Simulation summary

Nb8FeCo7Si8 in Fmm2, close pair
functional: PBEsol
energy change ΔE on forming the pair from isolated defects: 0.033 eV

Hf3ZrS5Se3 in P3m1, Lu substituting for Hf (site 2 of 3), 1 in 9
functional: rVV10
ΔE$_{sub}$: 0.15 eV

Zn$_{2}$SiO$_{4}$ (zinc silicate) in I-42m
functional: r²SCAN
electron Fröhlich coupling constant: 1.59
polaron binding energy for electrons: 108 meV
conduction-band polaron mass: 0.50 m_0
Fröhlich electron-phonon coupling parameter for holes: 3.63
hole polaron binding energy: 253 meV
effective mass of the hole polaron: 4.5 m_0

BaPd$_{2}$In in P6$_{3}$/mmc
functional: r²SCAN
Ba-5d N(E$_{F}$) per eV per Ba atom: 0.49
Pd-4d N(E$_{F}$) per eV per Pd atom: 0.22
In-5s N(E$_{F}$) per eV per In atom: 0.050
In-5p N(E$_{F}$) per eV per In atom: 0.68

TiRh$_{4}$Zn$_{2}$Al in P4/mmm
functional: r²SCAN
bulk resistivity at room temperature: 6.6 μΩ cm

Ca4GaSn in C2/c
functional: r²SCAN
ε′(633 nm): 0.47
imaginary dielectric function ε$_{2}$(633 nm): 15

phosphophyllite (Zn$_{2}$Fe(PO$_{4}$)$_{2}$·4H$_{2}$O), (102) facet, top layer O, then H, from the bulk band edges
functional: r²SCAN+U
conduction band minimum below the vacuum level: 2.97 eV

Li$_{2}$AgPbF$_{8}$ in Cmmm
functional: r²SCAN
energy above the hull (EAH): 57 meV per atom
cohesive energy (E$_{coh}$): 3.58 eV per atom
density: 5.25 g/cm3
formation energy per atom including spin-orbit coupling: -2.229 eV per atom

NaBi3V2O10 in P1
functional: HSE06
calculated VBM–CBM gap: 3.99 eV

Mg$_{3}$GeN in Pm-3m
functional: r²SCAN
reflectivity at 450 nm: 23 %
reflectivity at 550 nm: 13 %
reflectivity at 633 nm: 34 %
reflectivity at 650 nm: 39 %

TiS (titanium monosulfide) in P-6m2, for T = 300 K
functional: r²SCAN
median free path ℓ of the phonons that carry heat: 61 nm
median v$_{g}$ of heat-carrying phonons: 4.3 km/s
median phonon lifetime (heat-carrying modes): 13 ps

Mn2SiO4 in Pnma, (100) surface
functional: r²SCAN
surface ionization potential (IP): 4.16 eV

TiPdSb in P-62m
functional: r²SCAN
ρλ along the worst axis: 155 ×10⁻¹⁶ Ω m²

CsRb2Ag2GaSeS3 in P21/c
functional: HSE06
calculated VBM–CBM gap: 3.03 eV

LaMgZr$_{2}$ in P4mm
functional: r²SCAN
ρλ along the worst axis: 28.1 ×10⁻¹⁶ Ω m²

HfTaWMo in Pmmm, on the lattice of TiTaWMo
functional: r²SCAN
lowest zone-center optical phonon frequency (negative if imaginary): 129.8 1/cm
electron-phonon mass enhancement parameter λ: 0.779
electron mean free path λ (300 K): 5.113 nm

Ag$_{3}$Sc$_{3}$TiTe$_{8}$ in R-3m
functional: r²SCAN+rVV10
Ag-4d N(E$_{F}$) per eV per Ag atom: 0.004
Sc-3d N(E$_{F}$) per eV per Sc atom: 0.045
Ti-3d N(E$_{F}$) per eV per Ti atom: 0.56
Te-5s N(E$_{F}$) per eV per Te atom: 0.00
Te-5p N(E$_{F}$) per eV per Te atom: 0.016

TaCrPt6 in P4/mmm
functional: r²SCAN
ρλ along the worst axis: 19.1 ×10⁻¹⁶ Ω m²
transport spin polarization P$_{t}$: 15 %

BiZnF$_{5}$ in P2$_{1}$/c
functional: r²SCAN
V/N: 14.2 Å³ per atom

Rb$_{2}$CaMgSb$_{2}$ in P-4m2
functional: PBEsol
remark: doubtful
static ε$_{r}$: 11.9

ScAu$_{2}$Sb in I4/mmm
functional: PET-MAD-S 1.6 (machine-learned potential)
bulk modulus B$_{0}$: 107 GPa

VPt2Se5Te in P3m1
functional: PBEsol
mean density of states in a window of roughly ±0.2 eV centred on E$_{F}$: 0.400 states/eV per atom
spin polarization P close to the Fermi level: 64.46 %
maximum local spin moment: 1.976 μ_B

Zr$_{2}$Pt$_{2}$GaBi in I-42d
functional: r²SCAN
valence-band hole effective mass within the ab plane: 1.1 m_0
hole effective mass along [001]: 1.2 m_0

Y$_{2}$RuSi in P2$_{1}$/m
functional: r²SCAN
imaginary part of the interband dielectric function at 3 eV: 10
imaginary part of the interband dielectric function at 5 eV: 6.7

KTeS$_{3}$ in P-1
functional: r²SCAN
elastic shear modulus: 7 GPa
E: 19 GPa

glassy La$_{18.18}$Hf$_{18.18}$O$_{63.64}$
functional: r²SCAN
remark: a learned potential made the glass
static dielectric constant ε$_{s}$: 21.95
high-frequency dielectric constant: 4.19

ZrS$_{2}$ (zirconium disulfide) in R-3m
functional: r²SCAN + SOC
remark: The undoped crystal's own electrons and holes change the coefficient by 10 μV/K or more up to 10¹⁸ per cm³ at 900 K, and the second set's often at heavier doping and lower temperature too. Those values hang on the gap, and on giving electrons and holes the same relaxation time. r2SCAN usually makes a gap too narrow. HSE06 gives these bands a gap of 1.58 eV
undoped electrical conductivity over relaxation time at 600 K: 0.00037 ×10¹⁸ per Ω m s
undoped electrical conductivity over relaxation time at 900 K: 0.022 ×10¹⁸ per Ω m s

Hg3VO2F6 in C2/m
functional: HSE06
largest unsigned sphere-projected magnetic moment among vanadium sites: 0.78 μ_B

Cd$_{2}$Sn$_{2}$SbP$_{3}$ in C2, (100) facet, top layer a half-occupied layer of SbP, then Sn, from the bulk band edges
functional: r²SCAN+rVV10
surface ionization potential (IP): 5.10 eV

Hg$_{2}$Cd$_{2}$ZnTe$_{5}$ in I-4m2
functional: HSE06 + SOC
undoped electrical conductivity over relaxation time at 300 K: 7.1e-06 ×10¹⁸ per Ω m s
undoped electrical conductivity over relaxation time at 600 K: 0.0074 ×10¹⁸ per Ω m s
undoped electrical conductivity over relaxation time at 900 K: 0.094 ×10¹⁸ per Ω m s

Tl(HF)$_{2}$(AsF$_{6}$)F$_{2}$ in P2$_{1}$/c
functional: r²SCAN+rVV10 shifted to the HSE06 gap
energy at which direct absorption first reaches 1 per micrometre: 4.52 eV
calculated blueshift of the absorption onset from the bandgap: 0.57 eV
energy at which direct absorption first reaches 10 per micrometre: 5.82 eV
direct contribution to the absorption coefficient at 589 nm: 0.00 per μm
photovoltaic efficiency limit of a 0.5 μm film from direct optical transitions: 0.0 %

Sc3Te2 in Pnma
functional: HSE06
calculated E$_{g}$ (with SOC): 0.00 eV